[r²SCAN+D3(BJ)-ATM+SOC] Zr4SnGe [Imma]: unit-cell volume (24 atoms) = 513.0 Å³, volume per atom = 21.37 Å³
[HISS] Pb5S4Te [R-3m]: volume of the conventional unit cell (hexagonal axes) = 833.2 Å³, number of formula units Z = 3
[r²SCAN] BaMn2N3 (barium manganese nitride) [Cmcm, No. 63]: unit cell volume (24 atoms) = 373.2 Å³
[GGA-PBE] AsSbO4 [Pnna]: cell volume = 316.2 Å³, number of formula units Z = 4
[r²SCAN] TlCuUS3 (thallium copper uranium sulfide) [Cmcm, No. 63]: unit cell volume = 579.8 Å³, number of formula units Z = 4
[r²SCAN] Na2HfCl4Br2 [I4/m, No. 87]: volume of the conventional unit cell (18 atoms) = 523.0 Å³
[r²SCAN+rVV10] CsMnFeSe3 (cesium manganese iron selenide) [C2/m, No. 12]: cell volume = 681.1 Å³, number of formula units Z = 4, volume per atom = 28.38 Å³
[r²SCAN] Hg3Be4S3Te4 [R3m, No. 160]: unit cell volume (hexagonal axes) = 1008 Å³, number of atoms in the cell = 42, volume per atom = 23.99 Å³
[GGA-PBEsol] Ta2Nb2CN3 [Pmm2, No. 25]: volume of the conventional unit cell = 86.28 Å³, number of atoms in the cell = 8, volume per atom = 10.78 Å³
[GGA-PBEsol] MgGeS2 [P4/mmm, No. 123]: unit-cell volume (4 atoms) = 72.93 Å³, volume per atom = 18.23 Å³
[HISS] Sn3Se4 (tin selenide) [Pbam, No. 55] (remark: doubtful: it relaxed to a cell whose proportions differ from the given one's by over 8%): unit-cell volume (14 atoms) = 416.9 Å³, volume per atom = 29.78 Å³
[SevenNet-0 (machine-learned potential)] CdPbO3 [R-3]: cell volume V (hexagonal axes, Z = 6) = 442.0 Å³
[HSE06] Rb5AgC2O6F2 [Pm]: cell volume (Z = 1) = 306.4 Å³
[r²SCAN] Sr2FeRuO6 (strontium iron ruthenium oxide) [I4/mmm, No. 139]: unit cell volume = 483.6 Å³, number of atoms in the cell = 40, volume per atom = 12.09 Å³
[r²SCAN] Re2C [R3m]: volume of the unit cell (hexagonal axes, 9 atoms) = 104.2 Å³
[r²SCAN] RbGaBP2O8(OH) [P2_1/c, No. 14]: unit-cell volume = 730.2 Å³, number of atoms in the cell = 60, volume per atom = 12.17 Å³
[WC] YVO4 (yttrium orthovanadate) [I4_1/amd, No. 141]: cell volume V = 316.6 Å³, number of atoms in the cell = 24, volume per atom = 13.19 Å³
[r²SCAN] Y2NiAl4Ge2 [I4/mmm]: conventional cell volume = 329.8 Å³, number of formula units Z = 2
[r²SCAN] intermetallic Zn3Ga8 [Pm-3m, No. 221]: volume of the unit cell (Z = 1) = 198.8 Å³
[r²SCAN] Sr3TcN3 [R-3]: cell volume (hexagonal axes, Z = 6) = 799.3 Å³
[GGA-PBEsol] GaAl4NAs4 [Imm2, No. 44]: unit-cell volume (Z = 2) = 399.6 Å³
[MACE-MPA-0 (machine-learned potential)] Nb2C [Pnnm]: unit cell volume (Z = 2) = 84.17 Å³
[r²SCAN] Cu2Se3 (copper selenide) [Immm, No. 71]: conventional cell volume = 196.2 Å³, number of formula units Z = 2
[HSEsol] SnPtO4 (tin platinum oxide) [Cmmm, No. 65]: unit cell volume (12 atoms) = 133.6 Å³, volume per atom = 11.13 Å³